{"compound": "Zr₄As₃N", "space_group": "Pm3̄m, #221", "method": "PBEsol", "cell volume V [Å³]": 143.8, "number of atoms in the cell": 8}
{"compound": "TiSi₂O₅", "space_group": "P1, #1", "method": "r2SCAN+U", "volume of the unit cell (Z = 2) [Å³]": 214.7}
{"compound": "Mn₂O(PO₄)", "space_group": "C2/c, #15", "method": "r2SCAN+U", "unit cell volume (Z = 4) [Å³]": 364.2}
{"compound": "Ag2MnTeO6", "space_group": "P-31c", "method": "HSE06+D3", "volume of the conventional unit cell (20 atoms) [Å³]": 249.2}
{"compound": "ZnSnAsP", "space_group": "I212121", "method": "r²SCAN", "unit-cell volume [Å³]": 382.1, "number of atoms in the cell": 16}
{"compound": "InAlO₃", "space_group": "Pm3̄m, #221", "method": "PBEsol", "cell volume (Z = 1) [Å³]": 49.73}
{"compound": "TiCu₅Au₄", "space_group": "C2/m, #12", "method": "PBEsol", "cell volume (Z = 2) [Å³]": 281.2}
{"compound": "ferroelectric LiTaO₃", "method": "CHGNet 0.3.0 (machine-learned potential)", "conventional cell volume (hexagonal axes) [Å³]": 328.1, "number of atoms in the cell": 30}
{"compound": "RbTlS", "space_group": "P3m1", "method": "r2SCAN+rVV10", "cell volume (Z = 1) [Å³]": 99.81}
{"compound": "Y₂PtSn₆", "space_group": "Cmmm, #65", "method": "r²SCAN", "unit cell volume [Å³]": 452.0, "number of atoms in the cell": 18, "volume per atom [Å³]": 25.11}
{"compound": "CuScS₂", "space_group": "P3m1, #156", "method": "r2SCAN+rVV10", "volume of the conventional unit cell (Z = 1) [Å³]": 71.64}
{"compound": "Pb₃SnTe₄", "space_group": "Pm3̄m, #221", "method": "r2SCAN+rVV10", "unit cell volume [Å³]": 268.9, "number of formula units Z": 1, "volume per atom [Å³]": 33.61}
{"compound": "Ni2TaAl", "space_group": "Fm-3m", "method": "MS2", "conventional cell volume [Å³]": 207.2, "number of atoms in the cell": 16}
{"compound": "La₆ZnSiC₂", "space_group": "P4/mmm, #123", "method": "SevenNet-l3i5 (machine-learned potential)", "cell volume (10 atoms) [Å³]": 276.4}
{"compound": "WMoO₆", "space_group": "P6̄, #174", "method": "r²SCAN", "volume of the conventional unit cell [Å³]": 369.4, "number of formula units Z": 3}
{"compound": "ScAgSi₂", "space_group": "P4/nmm, #129", "method": "r²SCAN", "unit cell volume (Z = 2) [Å³]": 135.3}
{"compound": "SbOCl", "space_group": "P4/nmm, #129", "method": "LDA", "unit cell volume (Z = 2) [Å³]": 100.8}
{"compound": "Cu₃SbTe₄", "space_group": "P4̄3m, #215", "method": "r2SCAN+D4", "cell volume V [Å³]": 220.3, "number of atoms in the cell": 8, "volume per atom [Å³]": 27.54}
{"compound": "BaSrMg2Si2", "space_group": "P4mm", "method": "HSE06", "cell volume [Å³]": 162.7, "number of formula units Z": 1}
{"compound": "WTiO₄", "space_group": "P2₁, #4", "method": "PBEsol", "unit cell volume (Z = 2) [Å³]": 117.8}
{"compound": "Ba₃RuPd₄Au₄", "space_group": "P2, #3", "method": "HSE06", "unit-cell volume (24 atoms) [Å³]": 515.0}
{"compound": "InSnSbO₆", "space_group": "P312, #149", "method": "HSE06", "conventional cell volume [Å³]": 106.6, "number of atoms in the cell": 9}
{"compound": "ZrNbB4", "space_group": "Pmmm", "method": "PET-MAD-S 1.6 (machine-learned potential)", "conventional cell volume [Å³]": 58.53, "number of atoms in the cell": 6}
{"compound": "SnBiSbTe₄", "space_group": "P2, #3", "method": "PET-OMat-S (machine-learned potential)", "unit cell volume (Z = 2) [Å³]": 507.7}